| compound | functional | ΔEv (film relative to the substrate) [eV] | ΔEc (film relative to the substrate) [eV] |
|---|---|---|---|
| Fm-3m CeO2(110) on P31c Si3N4(10-10) | r2SCAN+rVV10 with HSE06 band edges | -1.81 | -4.47 |
| F-43m CdSe(111)A on R-3 NiTiO3(0001) | r2SCAN+rVV10 with HSE06 band edges | 1.78 | -1.00 |